Calculated properties

MS2 gives ScGaBr6 (space group Fm-3m, cubic) a formation energy of -1.1 eV atom⁻¹.
r2SCAN+U predicts that Ce2PaO4Se (space group P4/mmm, tetragonal) has a number of electrons in occupied 5f states per Pa atom of 1.7, an E_F-referenced center of mass of the occupied Pa 5f partial DOS of -2.73 eV, a number of electrons in occupied 2p states per O atom of 4.7, an E_F-referenced center of mass of the occupied O 2p partial DOS of -5.67 eV, a number of electrons in occupied 4p states per Se atom of 4.8 and an E_F-referenced center of mass of the occupied Se 4p partial DOS of -3.96 eV.
r2SCAN+rVV10 gives spinel Y2CdSe4 (space group Fd-3m, cubic) a conduction-band effective mass of 0.22 m_0.
hybrid DFT (HSE06) gives Cs2RbSn2F7 (space group C2/m) a calculated minimum direct energy gap of 4.43 eV, a calculated E_g (with SOC) of 4.24 eV and a calculated SOC-corrected minimum direct gap of 4.40 eV.
PET-OMat-S (machine-learned potential) gives Ge substituting for Al in LaYAl2 (space group P4/mmm) (1 in 16) a ΔE_sub of -0.5 eV.
DFT (r2SCAN) gives pseudowollastonite-type SrGeO3 (space group C2/c, monoclinic) a formation energy of -2.5 eV atom⁻¹.
DFT (r2SCAN) predicts that CaAu2Ge2 (space group I4/mmm, tetragonal) has a Ge quadrupolar coupling magnitude of 8.95 MHz and a highest nuclear quadrupole resonance frequency of germanium of 1.49 MHz.
DFT (r2SCAN) predicts that the (101) surface of CuSO4 (space group P-42c) (7.9 Å film) (remark: doubtful: it includes the strain energy of another functional's geometry) has a specific surface energy of 0.1 J/m2.
DFT (r2SCAN) gives cubic CsPbF3 (space group Pm-3m, cubic) a stiffness matrix element C11 of 95.6 GPa, a stiffness matrix element C12 of 21.1 GPa and a stiffness matrix element C44 of 10.5 GPa.
DFT (r2SCAN) predicts that Sc2CoIr3Si4 (space group P-4m2) has a free-carrier plasma energy without interband screening of 3.83 eV, a lowest principal unscreened plasma frequency of 2.59 eV, a lowest volume plasmon energy E_p of 20.53 eV, a quasi-static Q_LSPR (−ε_1/ε_2) at 633 nm of 0.08, a solar absorptance at zero transmittance of 42 % and a luminous transmittance T_lum for a 10 nm thin film of 29 %.
Measurements on undoped AgAlS2 (chalcopyrite, I-42d) find a band gap of 3.13 eV. r2SCAN+rVV10 predicts that Nb replacing Ag in AgAlS2 (space group P3m1, trigonal) (sublattice concentration 1/9) has a calculated widest gap in the density of states around E_F of 0.829 eV and a calculated ε(lowest unoccupied) − ε(highest occupied) of 0.000 eV.
r2SCAN+rVV10 predicts that LiBaCeSe3 (space group Cmcm, orthorhombic) has an E_hull of 0.0 meV/atom, a cohesive energy (E_coh) of 4.82 eV atom⁻¹ and a calculated density of 5.16 g/cm3.